{"compound": "yttrium oxytelluride (Y2O2Te)", "space_group": "I4/mmm", "method": "r²SCAN+D4", "unit-cell volume [Å³]": 190.0, "number of atoms in the cell": 10}
{"compound": "PtIn6Ga2O8", "space_group": "Fm-3m", "method": "DFT (r2SCAN)", "unit-cell volume (68 atoms) [Å³]": 1009}
{"compound": "MnRhGe", "space_group": "P-62m", "method": "SevenNet-l3i5 (machine-learned potential)", "unit-cell volume (Z = 3) [Å³]": 134.6}
{"compound": "Sn3PbSe4", "space_group": "Pm-3m", "method": "DFT (PBEsol)", "unit-cell volume (8 atoms) [Å³]": 214.3}
{"compound": "Zr4AuGa", "space_group": "I422", "method": "hybrid DFT (HSE06)", "unit-cell volume [Å³]": 248.9, "number of formula units Z": 2}
{"compound": "K6Bi2O", "space_group": "R-3", "method": "r²SCAN+rVV10", "unit-cell volume (hexagonal axes) [Å³]": 914.8, "number of atoms in the cell": 27, "volume per atom [Å³]": 33.88}
{"compound": "AuSnSb", "space_group": "F-43m", "method": "AM05", "unit-cell volume (12 atoms) [Å³]": 304.0}
{"compound": "SrMg2InGe", "space_group": "I4mm", "method": "DFT (r2SCAN)", "unit-cell volume (10 atoms) [Å³]": 254.2, "volume per atom [Å³]": 25.42}